Y4RuRh in I41/amd was studied in r2SCAN, where its unit cell volume (24 atoms) equals 619.7 Å³ and its volume per atom equals 25.82 Å³.

Within r2SCAN+rVV10, TlHgCdCl$_5$ in C2/c, #15 is found to have a unit cell volume (Z = 4) of 897.0 Å³.

Within PBEsol, titanium dioxide (TiO$_2$) in P3$_1$21, #152 is found to have a unit cell volume of 177.2 Å³, a number of formula units Z of 3 and a volume per atom of 19.69 Å³.

Within BLYP, Na$_4$ClF$_3$ in Pm$\bar{3}$m, #221 is found to have a unit cell volume (8 atoms) of 132.8 Å³.

Within r2SCAN, Y$_{12}$Co$_{35}$PtB$_{24}$ in Cmmm, #65 is found to have a unit cell volume of 1562 Å³ and a number of atoms in the cell of 144.

RuMoSi$_4$ in P4/mmm, #123 was studied in SevenNet-0 (machine-learned potential), where its unit cell volume (Z = 1) equals 90.16 Å³ and its volume per atom equals 15.03 Å³.

anatase HfO2 in I41/amd was studied in vdW-DF-C09, where its unit cell volume (12 atoms) equals 166.8 Å³.

Within PBEsol, LaAs$_2$FeO$_6$ in R3m, #160 is found to have a unit cell volume (hexagonal axes) of 499.6 Å³ and a number of formula units Z of 3.